According to r²SCAN, TiCoGe (Pnma) has a volume of the unit cell (12 atoms) of 163.0 Å³ and a volume per atom of 13.58 Å³.

According to PET-OMat-S (machine-learned potential), MoCSi (I4mm) has a volume of the conventional unit cell of 74.86 Å³ and a number of atoms in the cell of 6.

According to GGA-PBEsol, TaVN (P4/nmm) has a unit cell volume of 68.26 Å³ and a number of formula units Z of 2.

According to HSE, Sc2SeS2 (Immm) has a cell volume V of 228.0 Å³ and a number of atoms in the cell of 10.

At the r²SCAN level, Li7ONTe (Ima2) shows a unit cell volume of 496.8 Å³, a number of atoms in the cell of 40 and a volume per atom of 12.42 Å³.

At the r2SCAN+rVV10 level, Ni2Sc2Te5 (R-3m) shows a volume of the unit cell (hexagonal axes) of 612.1 Å³ and a number of atoms in the cell of 27.

At the LDA level, barium tritelluride (C2/m) shows a unit cell volume of 274.0 Å³ and a number of atoms in the cell of 8.

According to GGA-PBEsol, Mg6ZnAl (Amm2) has a volume of the unit cell (Z = 6) of 968.6 Å³.